First-principles data

Cs₂BeTi₃O₈ (space group P4̄m2, #115)
functional: r2SCAN
E_f: -2.97 eV atom⁻¹

Zn4SSe2Te (space group P3m1), (11-20) surface, 8.0 Å film
functional: HSE06@PBE
E_vac − E_VBM: 6.08 eV